Computed values

crystal	space group	theory	result
Pb2SnTiO6	R3m	SevenNet-l3i5 (machine-learned potential)	unit cell volume (hexagonal axes) 405.8 Å³; number of atoms in the cell 30
KCuMnS2	I-4m2	PET-OMat-S (machine-learned potential)	unit cell volume 211.2 Å³; number of atoms in the cell 10; volume per atom 21.12 Å³
Na2IrO3 (sodium iridate)	C2/m	GGA-PBE	unit cell volume (24 atoms) 281.9 Å³
LiC12	P6/mmm	r²SCAN+D4	unit cell volume (Z = 1) 111.2 Å³; volume per atom 8.550 Å³
Ba2CuPtGe6	Amm2	rev-vdW-DF2	unit cell volume 450.6 Å³; number of atoms in the cell 20; volume per atom 22.53 Å³
Ge2Ga2S5	P-3m1	rev-vdW-DF2	unit cell volume (9 atoms) 173.9 Å³
InScMo2O8	P-3m1	TM	unit cell volume (12 atoms) 209.8 Å³
Mg4InPSe4	Pmc21	r²SCAN+rVV10	unit cell volume 2076 Å³; number of formula units Z 8; volume per atom 25.95 Å³
LiTaSe2	P-6m2	GGA-PBEsol	unit cell volume 72.67 Å³; number of atoms in the cell 4
Hf2TiN2	C2/m	r²SCAN	unit cell volume 260.4 Å³; number of formula units Z 4
Rb2SF6	C2/m	r²SCAN	unit cell volume (36 atoms) 682.9 Å³; volume per atom 18.97 Å³
Pb4Zr3TiO12 (PZT 75/25)	I4mm	HSE	unit cell volume 566.4 Å³; number of atoms in the cell 40; volume per atom 14.16 Å³
CaMgF4	P4/mmm	r²SCAN	unit cell volume (6 atoms) 69.91 Å³
CaTh3N4	Pm-3m	r²SCAN	unit cell volume (8 atoms) 134.5 Å³
CrCoAs	P4/nmm	LDA	unit cell volume 72.10 Å³; number of formula units Z 2
RaAu2Cl6	Immm	GGA-PBEsol	unit cell volume 494.8 Å³; number of atoms in the cell 18